DFT results

According to DD-RSH-CAM, the H(i) defect in luzonite-type Ga3InP4 has a transition level above valence band (+1/-1) of 1.38 eV and a transition level below conduction band (+1/-1) of 0.77 eV.